Hg2Mg2SeSTe2 [Pmm2]; PET-OMAD-S (machine-learned potential); conventional cell volume: 472.3 Å³; number of atoms in the cell: 16
Ga₂B₂N₃P [P3m1]; r²SCAN+rVV10; unit cell volume: 97.75 Å³; number of formula units Z: 1
Pt2GeSi [Pmn21]; SevenNet-l3i5 (machine-learned potential); cell volume V: 129.6 Å³; number of atoms in the cell: 8
CoPd₃ [I4/mmm]; GGA-PBEsol; volume of the conventional unit cell: 109.5 Å³; number of atoms in the cell: 8
Mg₃Ag₂Ga₉ [C2/m]; MACE-MPA-0 (machine-learned potential); unit cell volume: 526.3 Å³; number of formula units Z: 2
Ba₃Y₂O₆ [I4/mmm]; MACE-MPA-0 (machine-learned potential); cell volume V: 426.6 Å³; number of formula units Z: 2
Cd₂ZnN₂ [I4/mmm]; PET-OMAD-S (machine-learned potential); unit cell volume: 143.8 Å³; number of formula units Z: 2
LiFe₂Cr₃O₈ [R3m]; r²SCAN+U; cell volume (hexagonal axes): 432.2 Å³; number of formula units Z: 3; volume per atom: 10.29 Å³
Ta5FeBi3 [P63/mcm]; GGA-PBE; unit cell volume (18 atoms): 358.7 Å³; volume per atom: 19.93 Å³
HfZrSiGeO₈ [Pm]; r²SCAN+D3(BJ); volume of the unit cell: 131.7 Å³; number of atoms in the cell: 12
HgCd₂O₃ [Cm]; SevenNet-l3i5 (machine-learned potential); unit cell volume: 420.5 Å³; number of atoms in the cell: 24; volume per atom: 17.52 Å³
PbFCl-type SmOCl; GGA-PBE; volume of the conventional unit cell: 109.3 Å³; number of atoms in the cell: 6